First-principles data

formula	symmetry	functional	magnetic moment [μB/formula unit]
monoclinic cobalt nickel silicide CoNi3Si4	Pm	DFT (r2SCAN)	0.00